Calculated properties

PET-MAD-S 1.6 (machine-learned potential) run on tetragonal Pd8Zn (I4/mmm) finished: unit-cell volume = 264.1 Å³, number of atoms in the cell = 18
HSE run on rhombohedral NiIn2SnO6 (R3) finished: volume of the conventional unit cell (hexagonal axes, Z = 3) = 355.0 Å³
GFN1-xTB (tight binding) run on Al4NP2As (R3m) finished: conventional cell volume (hexagonal axes) = 463.8 Å³, number of formula units Z = 3
GGA-PBEsol run on monoclinic Cd2Al3GaS8 (C2) finished: unit cell volume = 618.5 Å³, number of formula units Z = 2, volume per atom = 22.09 Å³